Computed values

BaMgNiPtO6 (space group P-31m), temperature: 300 / Boltzmann equation in PET-MAD, on a structure that the potential relaxed and DFT didn't / coherence fraction κC/κL at 300 K (MLIP, BTE) 2.30 % / four-phonon scattering fraction for heat-carrying phonons at 300 K (BTE, MLIP) 3.0 % / Λ at κ_cum/κL = 0.5 (MLP-based phonon BTE, 300 K) 22.4 nm / BTE-calculated a-axis lattice thermal conductivity κL at T = 300 K using a machine learning potential (MLP) 14.13 W m⁻¹ K⁻¹ / lattice thermal conductivity along the b axis at 300 K from the Boltzmann transport equation with a machine-learning potential 14.13 W m⁻¹ K⁻¹ / c-axis lattice thermal conductivity at 300 K from the Boltzmann transport equation with a machine-learned potential 3.34 W m⁻¹ K⁻¹
LuCuTe2 (space group P3m1), temperature: 300 / Boltzmann equation in PET-MAD, on a structure that the potential relaxed and DFT didn't / coherence fraction κC/κL at 300 K (MLIP, BTE) 2.16 % / four-phonon scattering fraction for heat-carrying phonons at 300 K (BTE, MLIP) 11.3 % / Λ at κ_cum/κL = 0.5 (MLP-based phonon BTE, 300 K) 61.2 nm / BTE-calculated a-axis lattice thermal conductivity κL at T = 300 K using a machine learning potential (MLP) 3.67 W m⁻¹ K⁻¹ / lattice thermal conductivity along the b axis at 300 K from the Boltzmann transport equation with a machine-learning potential 3.67 W m⁻¹ K⁻¹ / c-axis lattice thermal conductivity at 300 K from the Boltzmann transport equation with a machine-learned potential 2.66 W m⁻¹ K⁻¹
SbO(AsO4) (space group P2_12_12_1), temperature: 300 / Boltzmann equation in PET-MAD, on a structure that the potential relaxed and DFT didn't / coherence fraction κC/κL at 300 K (MLIP, BTE) 5.39 % / four-phonon scattering fraction for heat-carrying phonons at 300 K (BTE, MLIP) 10.2 % / Λ at κ_cum/κL = 0.5 (MLP-based phonon BTE, 300 K) 45.3 nm / BTE-calculated a-axis lattice thermal conductivity κL at T = 300 K using a machine learning potential (MLP) 8.75 W m⁻¹ K⁻¹ / lattice thermal conductivity along the b axis at 300 K from the Boltzmann transport equation with a machine-learning potential 4.18 W m⁻¹ K⁻¹ / c-axis lattice thermal conductivity at 300 K from the Boltzmann transport equation with a machine-learned potential 5.24 W m⁻¹ K⁻¹
GaO (space group P4_2/m), temperature: 300 / Boltzmann equation in PET-MAD, on a structure that the potential relaxed and DFT didn't / coherence fraction κC/κL at 300 K (MLIP, BTE) 1.00 % / four-phonon scattering fraction for heat-carrying phonons at 300 K (BTE, MLIP) 9.0 % / Λ at κ_cum/κL = 0.5 (MLP-based phonon BTE, 300 K) 71.8 nm / BTE-calculated a-axis lattice thermal conductivity κL at T = 300 K using a machine learning potential (MLP) 13.05 W m⁻¹ K⁻¹ / lattice thermal conductivity along the b axis at 300 K from the Boltzmann transport equation with a machine-learning potential 13.05 W m⁻¹ K⁻¹ / c-axis lattice thermal conductivity at 300 K from the Boltzmann transport equation with a machine-learned potential 36.48 W m⁻¹ K⁻¹